Simulation summary

compound; space group; system; functional; calculated HOMO-LUMO energy gap ΔEHL [eV]
orthorhombic Cd2GeAs4; Pnma; Zn incorporated on the As sublattice (3-fold site), site fraction 1/16; HSE06; 0.000